formula, symmetry, case, method, DFT-RPBE adsorption energy E_ad of molecularly adsorbed CO2 [eV]
Ba2Pd3Ag8Cd6, "R-3m, no. 166", (10-11) facet, RPBE, -0.35